Simulation summary

According to r2SCAN, the potassium niobium fluoride K₃NbF₈ [#186] has an atomic volume of 15.2 A^3/atom.
According to r2SCAN+rVV10 shifted to the HSE06 gap, Mg₄NCl₅ [#12] has an absorption threshold for vertical transitions at α = 1 μm⁻¹ of 4.95 eV, a computed onset energy in excess of the band gap E_g of 0.13 eV, an absorption threshold for vertical transitions at α = 10 μm⁻¹ of 5.74 eV, a coefficient of direct absorption for 589 nm light of 0.00 per μm and a maximum theoretical PV efficiency for a 0.5-micrometer-thick absorber (direct absorption only) of 0.0 %.
According to r2SCAN shifted to the HSE06 gap, the strontium calcium fluoride SrCa₂F₇ [#12] has a computed onset energy in excess of the band gap E_g of 0.00 eV, an absorption threshold for vertical transitions at α = 10 μm⁻¹ of 2.85 eV, a coefficient of direct absorption for 589 nm light of 0.00 per μm and a maximum theoretical PV efficiency for a 0.5-micrometer-thick absorber (direct absorption only) of 6.3 %.
According to r2SCAN, La2PtCu3 [Pmm2] has a reflectivity (450 nm) of 49 %, a reflectivity (550 nm) of 43 %, a reflectivity (633 nm) of 50 % and a reflectivity (650 nm) of 54 %.
According to PBEsol, TaWN2 [P-6] (remark: doubtful) has a 300 K lattice-scattering resistivity in the basal plane of 145.8 μΩ·cm, a ρ_c (phonon-limited, 300 K) of 57.02 μΩ·cm, an EPC constant λ of 1.488 and an electron mean free path at 300 K of 1.379 nm.
At the r2SCAN level, CaAl₂B₂O₇ [#155] (at p = 2 GPa) (remark: without LO-TO splitting) shows a maximum zone-center phonon frequency (no LO-TO splitting) of 1302 1/cm.
At the r2SCAN+rVV10 level, the (001) surface of AgTa2F12 [P-1] shows a surface ionization energy of 9.40 eV.
According to HSE06, the thallium tungsten chloride Tl₂WCl₆ [#139] has a high-frequency relative permittivity of 3.96, a refractive index (RI) of 1.99, a linear birefringence of 0.046, a below-gap reflectance of 0.110 and an electronic polarizability of 27.9 Å³ per formula unit.
According to r2SCAN+rVV10, the sodium strontium thorium selenide Na₂SrThSe₄ [#10] has an average electron effective mass of 0.83 m_e.
At the r2SCAN level, intermetallic Ti₄Fe₃Cu [#123] shows a Curie temperature of 649 K, a T_MF of 821 K and a Θ_CW of 820 K.
According to MACE-MPA-0 (machine-learned potential), the point defect Pb_Sb in Sr₄SbTe₃ [#221] (substitution level 1/4) has an energy of substitution of 1.23 eV.
According to PBEsol+DMFT at 600 K, paramagnetic, the barium manganese nitride Ba₃MnN₃ [#176] has a mass enhancement m*/m from DFT+DMFT of 2.35, a γ per formula unit (DMFT) of 27.0 mJ/(mol K²), a DMFT instantaneous local magnetic moment of 2.05 μ_B, a long-lived local magnetic moment (DMFT) of 1.21 μ_B and a paramagnetic DMFT band gap of 0.0 eV.
At the PET-OMAD-S (machine-learned potential) level, ordered Hg₀.₁₂₅Zn₀.₈₇₅S₀.₇₅Se₀.₂₅ [#156] shows an elastic stiffness coefficient c44 of 25.06 GPa, a ν_H of 0.317, a longitudinal wave speed c_L in a polycrystal of 4.633 km s⁻¹, a v_t (polycrystal) of 2.399 km s⁻¹ and an elastic-constant Debye temperature T_D of 291.2 K.
At the r2SCAN+rVV10 level, Cs₂InSbI₆ [#148] shows a partial DOS of In 5s states at E_F per eV and In atom of 0.00, a partial DOS of In 5p states at E_F per eV and In atom of 0.011, a partial DOS of Sb 5s states at E_F per eV and Sb atom of 0.00, a partial DOS of Sb 5p states at E_F per eV and Sb atom of 0.019 and a partial DOS of I 5p states at E_F per eV and I atom of 0.001.
According to r2SCAN, Y₆CP₂ [#14] has a partial DOS of Y 4d states at E_F per eV and Y atom of 0.52, a partial DOS of C 2p states at E_F per eV and C atom of 0.10 and a partial DOS of P 3p states at E_F per eV and P atom of 0.053.
According to Meep, on r2SCAN with the gap of HSE06, AuO [P21/c] has a wire-grid PER at 193 nm of 36.1 dB and a transmission of the wire grid at 193 nm of 28 %.